GaPaS<sub>4</sub> (I4<sub>1</sub>/amd, tetragonal) / r2SCAN meta-GGA / shortest Ga–S bond length 2.25 Å / shortest Pa–S bond length 2.72 Å
CsNi2F6 (Fd-3m) / r²SCAN+U / shortest Ni–F bond length 1.92 Å / shortest Cs–F bond length 3.12 Å
KIn<sub>2</sub>PaCl<sub>8</sub> (P2/m, monoclinic) / r²SCAN+rVV10 / shortest Pa–Cl bond length 2.52 Å / shortest In–Cl bond length 2.79 Å / shortest K–Cl bond length 3.09 Å
CuMn<sub>2</sub>Br<sub>6</sub> (Ibam, orthorhombic) / r²SCAN+U+rVV10 / shortest Cu–Br bond length 2.39 Å / shortest Mn–Br bond length 2.51 Å